First-principles data

compound; space group; case; method; result
SrZnSn; P63/mmc; -; r2SCAN; "rate of change of the top mode's frequency with pressure 5.8 cm-1/GPa; mode Grüneisen parameter γ(ω_max) 1.21; minimum Grüneisen coefficient of vibrational modes with wavenumbers of at least 50 cm-1 -1.6; bulk modulus of elasticity 41 GPa"
BaBi2O4; R-3m; freestanding sheet, 1L; r2SCAN+rVV10; CBM depth below vacuum 1.53 eV